First-principles data

When an orthorhombic Cu$_{3}$PSe$_{2}$S$_{2}$(110) slab [Pmn2$_{1}$] (Cu termination above Se) is calculated with DFT-r2SCAN, the calculated electronic band gap of the surface is 0.81 eV.
When the (100) surface of AgSnF5 [C2/c] (ending in F over F and AgSnF) is calculated with DFT-r2SCAN, the calculated electronic band gap of the surface is 1.84 eV.
We ran r2SCAN+rVV10 on a trigonal Ba$_{3}$OS$_{2}$(10-13) slab [P-3m1] (a half-occupied layer of O termination above Ba) and found that its calculated electronic band gap of the surface is 2.20 eV.